DFT results

r2SCAN run on AgCrZrS4 (P2/m), at 300 K finished: phonon frequency below which 50% of the heat is carried for a grain size of 100 nm = 126 cm⁻¹, phonon frequency below which 90% of the heat is carried for a grain size of 100 nm = 256 cm⁻¹
r2SCAN run on BaPt2Si4 (I4/mmm) finished: spectral width of the indefinite-permittivity range = 0.00 eV, average interband contribution to Im(ε) in the 800–2500 nm range = 34
r2SCAN run on Mn2Co5Sn (Cmmm) finished: magnetic moment = 1.87 μ_B/atom
r2SCAN run on PdSn3(001) surface (Cmce), top layer Sn (out of 3 Sn), then 2 Pd finished: work function = 4.43 eV
r2SCAN run on Ba3Pt2ZrO9 (P63/mmc), at 600 K finished: phonon frequency below which 50% of the heat is carried for a grain size of 100 nm = 69 cm⁻¹, phonon frequency below which 90% of the heat is carried for a grain size of 100 nm = 311 cm⁻¹
r²SCAN+rVV10 run on AlGeTe (R-3m) finished: occupied Te 5s band centre relative to the VBM = -11.89 eV, per-atom electron population of the occupied Te(5p) states = 4.3, occupied Te 5p band centre relative to the VBM = -3.41 eV
r2SCAN run on Sc3CuZn2 (P4/mmm) finished: L* value = 73, a* value = 1, b* = 2, CIELAB chroma C* = 2
r2SCAN run on Sr2RuBO6 (Fm-3m) (remark: not the ground state) finished: maximum spin magnetic moment on a single atom = 1.630 μ_B
r²SCAN+SOC run on Mg2Au4CuSn (R-3m), v_Mg[0] center, 32-atom cell, from the pure elements finished: formation energy E_f = 0.81 eV
HSE06 run on CaAgW2O8 (P-1) finished: calculated E_g = 1.64 eV
HSE06+D3(BJ) run on CdI2-type zirconium(IV) telluride, +4.5% uniaxial strain along [1-100], other dimensions held finished: lowest optical phonon frequency at Γ (imaginary shown as negative) = 106.8 cm⁻¹
r²SCAN with spin–orbit coupling run on Ba3In2O6 (I4/mmm), valence-band holes finished: (S²σ/τ)_max at T = 300 K = 9.7 ×10¹⁰ W/(m K² s), (S²σ/τ)_max at T = 600 K = 25 ×10¹⁰ W/(m K² s), (S²σ/τ)_max at T = 900 K = 47 ×10¹⁰ W/(m K² s)